{"formula": "MnAlO3", "sg": "P-1, triclinic", "xc": "r²SCAN with spin–orbit coupling", "magnetocrystalline anisotropy constant [MJ/m³]": 2.07, "magnetic anisotropy ΔE [meV per magnetic atom]": 0.61}
{"formula": "V2FeRh", "sg": "P4/mmm, tetragonal", "xc": "r²SCAN with spin–orbit coupling", "magnetocrystalline anisotropy constant [MJ/m³]": -0.91, "magnetic anisotropy ΔE [meV per magnetic atom]": -0.099, "spin magnetization [T]": 0.18}
{"formula": "KFeCl4", "sg": "Pnna", "xc": "r²SCAN with spin–orbit coupling", "magnetocrystalline anisotropy constant [MJ/m³]": 0.035, "magnetic anisotropy ΔE [meV per magnetic atom]": 0.037}
{"formula": "Zr3Co8Zn", "sg": "R3m, rhombohedral", "xc": "r²SCAN with spin–orbit coupling", "magnetocrystalline anisotropy constant [MJ/m³]": 0.17, "magnetic anisotropy ΔE [meV per magnetic atom]": 0.021, "magnetic anisotropy field HK [T]": 0.63, "magnetic hardness parameter κ": 0.69, "theoretical (BH)_max [kJ/m³]": 89, "spin magnetization [T]": 0.67}
{"formula": "ScHfFe2", "sg": "Fm-3m, cubic", "xc": "r²SCAN with spin–orbit coupling", "magnetocrystalline anisotropy constant [MJ/m³]": 6.08, "magnetic anisotropy ΔE [meV per magnetic atom]": 1.2}
{"formula": "KNa2NiO2", "sg": "I4/mmm, tetragonal", "xc": "r²SCAN with spin–orbit coupling", "magnetocrystalline anisotropy constant [MJ/m³]": 0.24, "magnetic anisotropy ΔE [meV per magnetic atom]": 0.14}
{"formula": "Sc2CoNi2", "sg": "Immm, orthorhombic", "xc": "r²SCAN with spin–orbit coupling", "magnetocrystalline anisotropy constant [MJ/m³]": 0.0085, "magnetic anisotropy ΔE [meV per magnetic atom]": 0.0040}
{"formula": "MgV2Pt9", "sg": "P4/mmm, tetragonal", "xc": "r²SCAN with spin–orbit coupling", "magnetocrystalline anisotropy constant [MJ/m³]": 2.32, "magnetic anisotropy ΔE [meV per magnetic atom]": 1.3}
{"formula": "Ti2Co2Pt2ZnAl", "sg": "P-4m2", "xc": "r²SCAN with spin–orbit coupling", "magnetocrystalline anisotropy constant [MJ/m³]": 2.56, "magnetic anisotropy ΔE [meV per magnetic atom]": 0.88}
{"formula": "LaCo2PN", "sg": "Cmcm, orthorhombic", "xc": "r²SCAN with spin–orbit coupling", "magnetocrystalline anisotropy constant [MJ/m³]": 0.29, "magnetic anisotropy ΔE [meV per magnetic atom]": 0.062}
{"formula": "Pt2CrAl", "sg": "I4/mmm", "xc": "r²SCAN with spin–orbit coupling", "magnetocrystalline anisotropy constant [MJ/m³]": 12.0, "magnetic anisotropy ΔE [meV per magnetic atom]": 4.3}
{"formula": "VAgAu2", "sg": "P4/mmm, tetragonal", "xc": "r²SCAN with spin–orbit coupling", "magnetocrystalline anisotropy constant [MJ/m³]": -1.80, "magnetic anisotropy ΔE [meV per magnetic atom]": -0.75}
{"formula": "Ni6RhPt", "sg": "P4/mmm, tetragonal", "xc": "r²SCAN with spin–orbit coupling", "magnetocrystalline anisotropy constant [MJ/m³]": 2.04, "magnetic anisotropy ΔE [meV per magnetic atom]": 0.17, "magnetic anisotropy field HK [T]": 6.4, "magnetic hardness parameter κ": 2.01, "theoretical (BH)_max [kJ/m³]": 127, "spin magnetization [T]": 0.80}
{"formula": "CoNi15Al4", "sg": "P4/mmm, tetragonal", "xc": "r²SCAN with spin–orbit coupling", "magnetocrystalline anisotropy constant [MJ/m³]": 0.18, "magnetic anisotropy ΔE [meV per magnetic atom]": 0.040, "magnetic hardness parameter κ": 1.11, "theoretical (BH)_max [kJ/m³]": 36, "spin magnetization [T]": 0.43}
{"formula": "Mn4CuZnC2", "sg": "P-6m2, hexagonal", "xc": "r²SCAN with spin–orbit coupling", "magnetocrystalline anisotropy constant [MJ/m³]": 1.10, "magnetic anisotropy ΔE [meV per magnetic atom]": 0.15, "magnetic anisotropy field HK [T]": 2.0, "magnetic hardness parameter κ": 0.87, "theoretical (BH)_max [kJ/m³]": 366, "spin magnetization [T]": 1.36}
{"formula": "VPd9In2", "sg": "P4/mmm, tetragonal", "xc": "r²SCAN with spin–orbit coupling", "magnetocrystalline anisotropy constant [MJ/m³]": -0.15, "magnetic anisotropy ΔE [meV per magnetic atom]": -0.17}
{"formula": "CoRu4Ir", "sg": "Amm2, orthorhombic", "xc": "r²SCAN with spin–orbit coupling", "magnetocrystalline anisotropy constant [MJ/m³]": 0.15, "magnetic anisotropy ΔE [meV per magnetic atom]": 0.075}
{"formula": "V4SnC2S", "sg": "P-6m2, hexagonal", "xc": "r²SCAN with spin–orbit coupling", "magnetocrystalline anisotropy constant [MJ/m³]": 0.048, "magnetic anisotropy ΔE [meV per magnetic atom]": 0.015}
{"formula": "Ni4Ir2GaSi", "sg": "P-4m2, tetragonal", "xc": "r²SCAN with spin–orbit coupling", "magnetocrystalline anisotropy constant [MJ/m³]": 2.63, "magnetic anisotropy ΔE [meV per magnetic atom]": 0.79, "magnetic anisotropy field HK [T]": 20, "magnetic hardness parameter κ": 5.53, "theoretical (BH)_max [kJ/m³]": 21, "spin magnetization [T]": 0.33}
{"formula": "Zr2FePt3Si4", "sg": "P-4m2, tetragonal", "xc": "r²SCAN with spin–orbit coupling", "magnetocrystalline anisotropy constant [MJ/m³]": 0.15, "magnetic anisotropy ΔE [meV per magnetic atom]": 0.15}
{"formula": "SrCrRuP2", "sg": "I-4m2, tetragonal", "xc": "r²SCAN with spin–orbit coupling", "magnetocrystalline anisotropy constant [MJ/m³]": 0.91, "magnetic anisotropy ΔE [meV per magnetic atom]": 0.53}
{"formula": "CaBi2ScO6", "sg": "R3, rhombohedral", "xc": "r²SCAN with spin–orbit coupling", "magnetocrystalline anisotropy constant [MJ/m³]": 0.19, "magnetic anisotropy ΔE [meV per magnetic atom]": 0.024, "spin magnetization [T]": 0.08}
{"formula": "AgZnF6", "sg": "R-3", "xc": "r²SCAN with spin–orbit coupling", "magnetocrystalline anisotropy constant [MJ/m³]": 0.33, "magnetic anisotropy ΔE [meV per magnetic atom]": 0.21}
{"formula": "TiCoRhAl", "sg": "F-43m", "xc": "r²SCAN with spin–orbit coupling", "magnetocrystalline anisotropy constant [MJ/m³]": -0.49, "magnetic anisotropy ΔE [meV per magnetic atom]": -0.16}